[DFT-r2SCAN] Ca2 La1 Nb1 O6 (Pc, monoclinic): energy above hull = 0.0 meV/atom, cohesive energy = 6.53 eV/atom, density = 4.97 g/cm³
[DFT-r2SCAN] Na3 Pu2 S6 Y1 (C2/m, monoclinic): energy above hull = 0.0 meV/atom, cohesive energy = 4.64 eV/atom, density = 4.94 g/cm³, formation energy with spin-orbit coupling = -1.994 eV/atom
[DFT-r2SCAN] P1 S1 Tm1 (Pnma, orthorhombic) (remark: 4f levels left out): energy above hull = 0.0 meV/atom, density = 6.74 g/cm³
[DFT-r2SCAN] Rb2KReO4 (I-4): energy above hull = 10 meV/atom, cohesive energy = 4.48 eV/atom, density = 4.76 g/cm³, formation energy with spin-orbit coupling = -1.813 eV/atom